Simulation summary

Formula  Symmetry  Case  Theory  Remark  Result
ZnGeAsP  R3m  (10-11) surface, ending in half a plane of Ge over P and, on the other side, ending in half a plane of Ge over As  r²SCAN  -  mean surface energy 0.92 J/m²; mean tensile surface stress averaged over directions 0.7 N/m
ZnO  -  tin–hydrogen complex (Sn$_{Zn}$–H$_{i}$)  HSE06  Sn_Zn–H_i(+3) is lower with its parts further apart  metastable transition level above valence band (+3/+2) 2.02 eV; metastable transition level below conduction band (+3/+2) 0.51 eV
SrMg14FeO16  Pmmm  -  r2SCAN+U  -  bulk modulus 155 GPa
NiAl(110)/Ta-terminated TaN(0001) (ε-TaN type) interface  -  -  r2SCAN+rVV10  -  work of separation 5.07 J/m²; work of adhesion (at most twice the metal's surface energy) 4.00 J/m²; contact angle 0 degrees; spacing 2.02 Å
VFe$_{2}$Pt$_{2}$  C2/m  -  r²SCAN  -  sizes of spin moments (with spin-orbit coupling, V) 1.75 μB; sizes of spin moments (with spin-orbit coupling, Fe) 3.14 μB; sizes of spin moments (with spin-orbit coupling, Pt) 0.22 μB; net spin moment (with spin-orbit coupling) 4.53 μB per formula unit
AlNbO$_{4}$  P2$_{1}$2$_{1}$2  -  vdW-DF-cx  -  lowest optical phonon at the zone centre (negative if imaginary) 141.4 cm⁻¹
HTT La$_{2}$CuO$_{4}$  -  -  r²SCAN  -  formation energy -2.8 eV/atom
Li$_{2}$ReCl$_{6}$  R$\bar{3}$  -  DD-r2SCANH  -  calculated band gap 4.3 eV